First-principles data

Within r²SCAN, CsHSe (space group R3m, No. 160) is found to have a conventional cell volume (hexagonal axes, Z = 3) of 308.1 Å³. Within r²SCAN, Pb2ZrO2Se2 (space group I4/mmm) is found to have a unit cell volume of 287.2 Å³, a number of atoms in the cell of 14 and a volume per atom of 20.51 Å³. Si4Se5S (space group C2/m, No. 12) was studied in r²SCAN, where its unit-cell volume equals 411.1 Å³ and its number of atoms in the cell equals 20. Ta3NbC2 (space group Cm, No. 8) was studied in PBEsol, where its unit cell volume equals 164.0 Å³, its number of formula units Z equals 2 and its volume per atom equals 13.67 Å³. Within AM05, Ba2ZnWO6 (space group Fm-3m) is found to have a cell volume V (Z = 4) of 532.0 Å³. Within r²SCAN, Co6Si2B (space group P-62m) is found to have a volume of the conventional unit cell (Z = 1) of 90.36 Å³. Within PET-OMAD-S (machine-learned potential), rock-salt cesium bromide (space group Fm-3m, No. 225) is found to have a volume of the unit cell of 371.4 Å³, a number of atoms in the cell of 8 and a volume per atom of 46.42 Å³. Within LDA, L10 RhMn (space group P4/mmm, No. 123) is found to have a cell volume (2 atoms) of 23.95 Å³. Within r²SCAN+rVV10, rhenium triiodide (ReI3) (space group P21/m, No. 11) is found to have a volume of the conventional unit cell (24 atoms) of 879.4 Å³. Within PBEsol, In5AlN6 (space group P31m, No. 157) is found to have a volume of the unit cell (Z = 1) of 174.2 Å³ and a volume per atom of 14.51 Å³. SrAu2Ga5 (space group P4mm, No. 99) was studied in r²SCAN, where its unit-cell volume equals 162.0 Å³ and its number of formula units Z equals 1. Ti2TaWCo8 (space group P3m1) was studied in EAM (force field), where its volume of the unit cell (12 atoms) equals 155.8 Å³ and its volume per atom equals 12.98 Å³. Within r²SCAN, La8MgAl2 (space group Immm, No. 71) is found to have a cell volume of 709.5 Å³ and a number of formula units Z of 2. Within r²SCAN, Sc3Ir (space group Pnma) is found to have a unit cell volume of 342.1 Å³, a number of formula units Z of 4 and a volume per atom of 21.38 Å³. Within r²SCAN+rVV10, arsenic selenide (As2Se3) (space group R-3m, No. 166) is found to have a volume of the conventional unit cell (hexagonal axes) of 346.4 Å³, a number of formula units Z of 3 and a volume per atom of 23.09 Å³. Within HSE06, La3AgGeS7 (space group P63) is found to have a cell volume V of 557.0 Å³, a number of atoms in the cell of 24 and a volume per atom of 23.21 Å³. Within SevenNet-0 (machine-learned potential), BeGa2SiN4 (space group I-42m) is found to have a cell volume (Z = 2) of 159.9 Å³ and a volume per atom of 9.997 Å³. A15 Nb3Rh was studied in r²SCAN+SOC, where its unit-cell volume equals 136.4 Å³, its number of atoms in the cell equals 8 and its volume per atom equals 17.05 Å³. Within PBE, titanium dioxide (TiO2) (space group Fd-3m, No. 227) is found to have a volume of the conventional unit cell of 595.3 Å³ and a number of atoms in the cell of 24. SrGeN2 (space group I-42d, No. 122) was studied in HSE06, where its volume of the conventional unit cell (Z = 4) equals 229.0 Å³. Within PET-MAD-S 1.6 (machine-learned potential), CdBe4SSe4 (space group I-4m2, No. 119) is found to have a volume of the conventional unit cell of 371.0 Å³, a number of atoms in the cell of 20 and a volume per atom of 18.55 Å³. YCuIn3 (space group Fmm2, No. 42) was studied in r²SCAN, where its unit cell volume (Z = 4) equals 452.0 Å³. Within vdW-DF2, Y4SnN2S (space group P-6m2, No. 187) is found to have a cell volume (Z = 1) of 164.7 Å³. Within rev-vdW-DF2, vacancy-ordered double perovskite cesium tellurium bromide (space group Fm-3m, No. 225) is found to have a unit cell volume of 1295 Å³ and a number of atoms in the cell of 36.